Cs2P2SO5 (space group Imm2), -1% biaxial strain in the (001) plane by HSE => calculated smallest direct gap 5.577 eV